Within GGA-PBE, sodium potassium fluorosilicate (P4₂/mmc) is found to have a mass per unit volume of 2.54 g cm⁻³, a formation energy with respect to competing phases of 25 meV atom⁻¹ and an energy of cohesion of 4.59 eV atom⁻¹.
Within GGA-PBE, AgCrOF2 (Pmma) is found to have a mass per unit volume of 5.89 g cm⁻³, a formation energy with respect to competing phases of 237 meV atom⁻¹, an energy of cohesion of 4.05 eV atom⁻¹ and a N(EF) of 0.03 per eV per atom.
Al1 Ba1 H2 P1 (Pnma) was studied in r2SCAN+rVV10, where its mass per unit volume equals 2.90 g cm⁻³, its formation energy with respect to competing phases equals 74 meV atom⁻¹ and its energy of cohesion equals 3.52 eV atom⁻¹.
Within GGA-PBEsol, Sb1 Sr2 (I4/mmm) is found to have a mass per unit volume of 4.56 g cm⁻³ and a N(EF) of 0.33 per eV per atom.
F11 P1 Pb2 Sr1 (P1) was studied in LDA, where its mass per unit volume equals 5.89 g cm⁻³.
B2 Be2 W1 (I4/mmm) was studied in r²SCAN, where its mass per unit volume equals 8.99 g cm⁻³, its energy of cohesion equals 5.74 eV atom⁻¹ and its N(EF) equals 0.20 per eV per atom.
Ga1 Re1 Si1 (P4/nmm) was studied in r²SCAN, where its mass per unit volume equals 10.79 g cm⁻³, its energy of cohesion equals 5.24 eV atom⁻¹ and its N(EF) equals 0.048 per eV per atom.
F6 Hg1 Ni1 Rb1 (F4̄3m) was studied in r2SCAN+U, where its mass per unit volume equals 5.35 g cm⁻³, its formation energy with respect to competing phases equals 88 meV atom⁻¹ and its N(EF) equals 0.13 per eV per atom.
Within r²SCAN, Na2TlBO3 (Pmmn) is found to have a mass per unit volume of 5.42 g cm⁻³, a formation energy with respect to competing phases of 15 meV atom⁻¹ and an energy of cohesion of 4.61 eV atom⁻¹.
Within r2SCAN+rVV10, Ba1 Bi2 O6 (P3̄1m) is found to have a mass per unit volume of 6.98 g cm⁻³, a formation energy with respect to competing phases of 8 meV atom⁻¹ and an energy of cohesion of 4.26 eV atom⁻¹.
Na4CuTeO6 (C2/m) was studied in r²SCAN, where its mass per unit volume equals 4.42 g cm⁻³ and its energy of cohesion equals 3.85 eV atom⁻¹.
Cs1 K1 O5 Ta1 Y1 (P4/n) was studied in r²SCAN, where its mass per unit volume equals 5.63 g cm⁻³ and its energy of cohesion equals 6.02 eV atom⁻¹.
Within r²SCAN, B2 Ru2 Th1 (Fddd) is found to have a mass per unit volume of 10.19 g cm⁻³, a formation energy with respect to competing phases of -51 meV atom⁻¹, an energy of cohesion of 6.82 eV atom⁻¹ and a N(EF) of 0.28 per eV per atom.
Within r²SCAN, B3 C1 Nb3 (Cmcm) is found to have a mass per unit volume of 7.32 g cm⁻³, an energy of cohesion of 7.28 eV atom⁻¹ and a N(EF) of 0.22 per eV per atom.
Within GGA-PBE, Sc4NiTe2 (I4/mcm) is found to have a mass per unit volume of 5.09 g cm⁻³, a formation energy with respect to competing phases of 60 meV atom⁻¹, an energy of cohesion of 4.51 eV atom⁻¹ and a N(EF) of 1.15 per eV per atom.
F6 Pd1 Rb2 Zn1 (Fm3̄m) was studied in r²SCAN, where its mass per unit volume equals 5.08 g cm⁻³, its formation energy with respect to competing phases equals 13 meV atom⁻¹ and its energy of cohesion equals 3.70 eV atom⁻¹.